Simulation summary

r2SCAN+rVV10 predicts that C32H20Cl4F6N4NiS2 (P-1, No. 2) has an avg. Bader charge (F) of -0.67 e.

r2SCAN+rVV10 shifted to the HSE06 gap gives C9H14ClNO4S2 (P-1, No. 2) a photon energy hν at the 1 per micron onset of direct absorption of 4.95 eV, a theoretical absorption edge offset above Eg of 0.18 eV, a photon energy hν at the 10 per micron onset of direct absorption of 5.19 eV, a linear absorption coefficient (direct transitions, 589 nm) of 0.00 per μm and an ideal solar cell efficiency for a 0.5 μm thick absorber with direct absorption only of 0.0 %.

r2SCAN+rVV10 predicts that RbAgHfTeSeS (P21/m) has an imaginary part of the dielectric constant due to interband transitions at 0.5 eV of 0.62, an imaginary part of the dielectric constant due to interband transitions at 0.75 eV of 0.29, an imaginary part of the dielectric constant due to interband transitions at 1 eV of 0.33, an imaginary part of the dielectric constant due to interband transitions at 1.25 eV of 0.40, an imaginary part of the dielectric constant due to interband transitions at 1.5 eV of 0.87 and an imaginary part of the dielectric constant due to interband transitions at 2 eV of 1.8.

DFT (PBEsol) predicts that C5HfSi4 (R3m, No. 160) has an electron band mass of 0.46 m_e.